Simulation summary

CuNiO2 (C2) / r2SCAN+U / theoretical density: 6.75 g/cm³ / energy relative to the most stable decomposition products: 49 meV per atom